1. Tl3Ca2HgF9 (P-3m1): DFT (r2SCAN) E(VB) − E(VB−1) 0.00 eV
2. Ba2SnF8 (C2/m): DFT (r2SCAN) E(VB) − E(VB−1) 0.16 eV
3. Li2MoSiN4 (I-4): DFT (r2SCAN) E(VB) − E(VB−1) 0.26 eV
4. GeNb2O6 (C2/c): DFT (r2SCAN) E(VB) − E(VB−1) 0.72 eV